We ran r2SCAN+rVV10 on PbMgGeO4 (Pnma) and found that its dn_avg/dP is 8.84 10⁻³ per GPa, its maximum stress-optic coefficient is 20.95 per TPa, its maximum M2 (longitudinal acoustic mode) is 13.8 10⁻¹⁵ s³/kg and its maximum n⁷p²/(ρv) for Brillouin scattering is 352.8 10⁻⁹ m² s/kg.
When ordered Mg0.5Zn0.5O (P3m1) is calculated with DFT-PBEsol, the lattice parameter along the a axis is 3.267 Å, the unit-cell parameter c is 5.130 Å, the D_calc is 4.261 g/cm^3 and the average distance from each atom to its closest neighbor is 1.973 Å.